Computed values

Compound; Theory; Remark; κe + κph at 300 K [W m⁻¹ K⁻¹]; Thermal conductivity (electronic, 300 K) [W m⁻¹ K⁻¹]; κ_lat at T = 300 K [W m⁻¹ K⁻¹]
amorphous Mo59Ta41; r2SCAN; "a learned potential made the glass; this method failed its lab check"; 6.88; 6.28; 0.60